infinite-layer CaCuO2, uniaxially strained by +1% along [100] by HSE => lowest optical phonon at the zone centre (negative if imaginary) 157.8 cm⁻¹
Ba2HgO2Br2 in C2/m, -1.2% uniaxial strain along [001] by r2SCAN+D4 => lowest optical phonon at the zone centre (negative if imaginary) 65.65 cm⁻¹, mean electronic relative permittivity 3.665, long-wavelength refractive index (mean over directions) 1.914
YNiB2 in Amm2, +0.75% uniaxial strain along [100] by GGA-PBEsol => lowest optical phonon at the zone centre (negative if imaginary) 144.6 cm⁻¹
orthorhombic Cd3S2Se in Immm, #71 by HSE => lowest optical phonon at the zone centre (negative if imaginary) 57.66 cm⁻¹
triclinic C23H25NO4 in P-1, #2, at a pressure of 2 GPa by rVV10 (remark: doubtful: the cell isn't fully relaxed) => lowest optical phonon at the zone centre (negative if imaginary) -26.43 cm⁻¹
WTiSe3Te in P3m1, -1.5% biaxial strain in the (0001) plane by rVV10 => lowest optical phonon at the zone centre (negative if imaginary) 12.63 cm⁻¹
ceria (CeO2) in Fm-3m, #225, uniaxially strained by +0.8% along [110] by r²SCAN => lowest optical phonon at the zone centre (negative if imaginary) 265.8 cm⁻¹, mean lattice thermal conductivity at 300 K 13.38 W/(m K), mean lattice thermal conductivity at 300 K with a single isotope of each element 13.40 W/(m K); vs measured: unstrained CeO2 (Fm-3m): thermal conductivity 12.1 W/(m K) (typical insulator ceramic)
monoclinic Zr2PbGeS6Se2 in Cm, #8, (100) plane strained biaxially by +1%, remaining dimensions unchanged by PET-MAD-S 1.6+D3(BJ) (machine-learned potential) => lowest optical phonon at the zone centre (negative if imaginary) 30.43 cm⁻¹
L12 Ni3Ge by HSE => lowest optical phonon at the zone centre (negative if imaginary) 157.6 cm⁻¹
delafossite ScCuO2 in R-3m, #166, uniaxially strained by -3.6% along [0001] by r²SCAN => lowest optical phonon at the zone centre (negative if imaginary) 129.7 cm⁻¹, mean lattice thermal conductivity at 300 K 16.68 W/(m K), lattice thermal conductivity across the c axis at 300 K 17.74 W/(m K), lattice thermal conductivity along the c axis at 300 K 14.57 W/(m K), mean lattice thermal conductivity at 300 K with a single isotope of each element 16.88 W/(m K)
Lu3CuO6 in P-1, +2% uniaxial strain along [100] by GGA-PBEsol => lowest optical phonon at the zone centre (negative if imaginary) 69.47 cm⁻¹
orthorhombic InSbS3 in Cmc21, #36, uniaxially strained by +2.4% along [010] by r2SCAN+D3(BJ) => lowest optical phonon at the zone centre (negative if imaginary) 28.21 cm⁻¹
hexagonal Pt2Ge in P63/mmc, #194, with the lattice vectors of Ni2Ge by r²SCAN => lowest optical phonon at the zone centre (negative if imaginary) 86.98 cm⁻¹
hexagonal SrZnGa4 in P6/mmm, #191 by HSE => lowest optical phonon at the zone centre (negative if imaginary) 40.88 cm⁻¹
tetragonal PbTe3 in P4/mmm, #123 by GGA-PBEsol => lowest optical phonon at the zone centre (negative if imaginary) 33.78 cm⁻¹
tetragonal Sc2N in I41/amd, #141 by GGA-PBEsol => lowest optical phonon at the zone centre (negative if imaginary) 202.5 cm⁻¹, resistivity from phonons at 300 K (in the basal plane) 87.09 μΩ cm, resistivity from phonons at 300 K (along c) 58.02 μΩ cm, electron-phonon coupling constant λ 0.605, electrons' mean free path at 300 K 2.594 nm
AgCuF6 in P312 by HISS => lowest optical phonon at the zone centre (negative if imaginary) 149.9 cm⁻¹
rhombohedral Rb2KAu3Bi2 in R-3m, #166, at a pressure of 3 GPa by HSE => lowest optical phonon at the zone centre (negative if imaginary) 34.95 cm⁻¹
trigonal Hf2NbC3 in P-3m1, #164, uniaxially strained by -0.8% along [0001] by HSE => lowest optical phonon at the zone centre (negative if imaginary) 122.5 cm⁻¹
trigonal Ti6O in P-31m, #162, -2% (11-20) biaxial strain by GFN1-xTB (tight binding) => lowest optical phonon at the zone centre (negative if imaginary) 161.0 cm⁻¹
alpha-oxygen (O), at a pressure of 1.5 GPa by MACE-MPA-0+D3(BJ) (machine-learned potential) => lowest optical phonon at the zone centre (negative if imaginary) 103.1 cm⁻¹
monoclinic Nb9Fe2Ru in C2/m, #12, -1% (001) biaxial strain by r²SCAN => lowest optical phonon at the zone centre (negative if imaginary) 103.0 cm⁻¹
tetragonal YFe2C2 in I4/mmm, #139 by PET-OMat-S (machine-learned potential) => lowest optical phonon at the zone centre (negative if imaginary) 111.6 cm⁻¹
tetragonal GaAl4N2Sb3 in I-4m2, #119 by GGA-PBEsol => lowest optical phonon at the zone centre (negative if imaginary) 29.65 cm⁻¹